DFT results

cubic ZrTaNbIr in F-43m, #216
functional: r2SCAN
states at the Fermi level: 0.78 per eV per atom

rhombohedral ZrV3C4 in R-3m, #166, neutral missing vanadium atom (site 1 of 2), 32-atom host supercell, chemical potentials taken from the elemental phases
functional: PBEsol
formation energy: 6.2 eV

Ti5Te4/3C-SiC(110) metal-semiconductor junction
functional: r2SCAN with HSE06 band edges
remark: this method failed its lab check
electron barrier: 0.52 eV
hole barrier: 1.70 eV

cubic Nb6RhAu in Pm-3, #200, (210) surface
functional: r2SCAN
work function: 4.1 eV